{"formula": "Al₅Si₄C₄N₅(010) surface", "sg": "Cmc2₁, orthorhombic", "xc": "band alignment (HSE06, as a correction to r2SCAN+rVV10)", "remark": "from the mean of two faces 1.6 eV apart; about 0.7 eV more on a face of like energy", "HSE06 conduction band minimum of the most stable surface referenced to the rutile TiO₂ CBM [eV]": 3.02}